crystal & symmetry & system & functional & result \\
\hline
monoclinic La$_2$HgC$_2$ & #15 & - & r2SCAN & energy above hull 0.0 meV/atom; cohesive energy 5.16 eV/atom; states at Fermi level 0.34 per eV per atom; unenhanced Sommerfeld coefficient 4.00 mJ/(mol K²); density 7.37 g/cm³; formation energy with spin-orbit coupling -0.468 eV/atom \\
orthorhombic Zr$_3$NiO & #63 & uniaxial strain ∥ [100]: +1% & PBEsol+DMFT & electronic heat capacity coefficient γ 8.875 mJ/(mol K²) \\
Mg6ZnMnO8 & P4/mmm & - & r2SCAN+U & isochoric heat capacity (50 K) 14 J/(mol K); isochoric heat capacity (100 K) 88 J/(mol K); isochoric heat capacity (200 K) 237 J/(mol K); isochoric heat capacity (298 K) 309 J/(mol K); isochoric heat capacity (600 K) 373 J/(mol K); isochoric heat capacity (1000 K) 389 J/(mol K) \\
V3AsTe3 & P63/m & - & r2SCAN & isochoric heat capacity (50 K) 51.8 J/(mol K); isochoric heat capacity (100 K) 110.6 J/(mol K); isochoric heat capacity (200 K) 152.6 J/(mol K); isochoric heat capacity (298 K) 163.8 J/(mol K); isochoric heat capacity (600 K) 172.2 J/(mol K); isochoric heat capacity (1000 K) 173.6 J/(mol K) \\
orthorhombic ZrPdSi & #62 & - & r2SCAN & energy above hull 0.0 meV/atom; cohesive energy 5.86 eV/atom; states at Fermi level 0.07 per eV per atom; unenhanced Sommerfeld coefficient 0.51 mJ/(mol K²); density 7.61 g/cm³ \\
hexagonal TiIrSi & #189 & - & r2SCAN & energy above hull 28 meV/atom; cohesive energy 6.53 eV/atom; states at Fermi level 0.63 per eV per atom; unenhanced Sommerfeld coefficient 4.41 mJ/(mol K²); density 10.29 g/cm³; formation energy with spin-orbit coupling -1.034 eV/atom \\
orthorhombic La$_3$Ni$_3$Al$_2$ & #62 & - & r2SCAN & energy above hull 12 meV/atom; cohesive energy 4.57 eV/atom; states at Fermi level 0.73 per eV per atom; unenhanced Sommerfeld coefficient 13.68 mJ/(mol K²); density 6.17 g/cm³ \\
orthorhombic SrCaSn$_2$O$_6$ & #31 & - & r2SCAN & isochoric heat capacity (50 K) 29 J/(mol K); isochoric heat capacity (100 K) 87 J/(mol K); isochoric heat capacity (200 K) 163 J/(mol K); isochoric heat capacity (298 K) 199 J/(mol K); isochoric heat capacity (600 K) 234 J/(mol K); isochoric heat capacity (1000 K) 244 J/(mol K) \\
orthorhombic Pd$_3$PtB & #71 & - & r2SCAN & energy above hull 0.0 meV/atom; cohesive energy 5.07 eV/atom; states at Fermi level 0.31 per eV per atom; unenhanced Sommerfeld coefficient 3.65 mJ/(mol K²); density 12.66 g/cm³; formation energy with spin-orbit coupling -0.228 eV/atom \\
SrC & C2/m & - & r2SCAN+rVV10 & energy above hull 71 meV/atom; cohesive energy 4.92 eV/atom; states at Fermi level 0.54 per eV per atom; unenhanced Sommerfeld coefficient 2.56 mJ/(mol K²); density 3.00 g/cm³ \\
tetragonal La$_5$Ir$_4$Sn$_{10}$ & #127 & - & r2SCAN & energy above hull 12 meV/atom; cohesive energy 5.02 eV/atom; states at Fermi level 0.46 per eV per atom; unenhanced Sommerfeld coefficient 20.5 mJ/(mol K²); density 9.26 g/cm³; formation energy with spin-orbit coupling -0.764 eV/atom \\
tetragonal SrNi$_2$SnSb & #129 & - & r2SCAN & energy above hull 46 meV/atom; cohesive energy 3.91 eV/atom; states at Fermi level 0.53 per eV per atom; unenhanced Sommerfeld coefficient 6.20 mJ/(mol K²); density 7.23 g/cm³; formation energy with spin-orbit coupling -0.530 eV/atom \\